Simulation summary

1. Sc6Bi3SbTe2 (C2): hybrid DFT (HSE06) calculated VBM–CBM gap 0.00 eV
2. NiAu5In2 (Pmm2): PBEsol+DMFT calculated VBM–CBM gap 0.00 eV
3. LaYCu4 (F-43m), on the lattice of LaYRu4: hybrid DFT (HSE06) calculated VBM–CBM gap 0.00 eV
4. CaGeO3 (I41/a): r2SCANh calculated VBM–CBM gap 4.44 eV
5. Ca2HgO2I2 (C2/m), in the Ca2HgO2Br2 lattice: hybrid DFT (HSE06) calculated VBM–CBM gap 3.37 eV
6. InAl3(BO3)4 (R32): hybrid DFT (HSE06) calculated VBM–CBM gap 4.87 eV
7. Cs2BaTa6O3Br15 (P-31c): hybrid DFT (HSE06) calculated VBM–CBM gap 0.00 eV
8. NbIr3 (Pm-3m), +1% uniaxial strain along [111]: DFT (r2SCAN) calculated VBM–CBM gap 0.00 eV
9. Ag2ZnI4 (Pmn21): hybrid DFT (HSE06) calculated VBM–CBM gap 3.20 eV
10. Sn2Se3 (R-3c): DFT-PBEsol calculated VBM–CBM gap 0.00 eV
11. Ta2W2O11 (R-3m): r2SCAN+rVV10 calculated VBM–CBM gap 3.34 eV
12. CoNiAs (P4/nmm): hybrid DFT (HSE06) calculated VBM–CBM gap 0.00 eV
13. ZnMn2O6 (P-31m): hybrid DFT (HSE06) calculated VBM–CBM gap 0.00 eV
14. AuCuGaAl (F-43m): hybrid DFT (HSE06) calculated VBM–CBM gap 0.00 eV
15. Li3H3I2ClBr3 (Cm), biaxially strained by +1% in the (001) plane: TASK calculated VBM–CBM gap 5.37 eV
16. CdGe3Br8 (R-3m): hybrid DFT (HSE06) calculated VBM–CBM gap 3.22 eV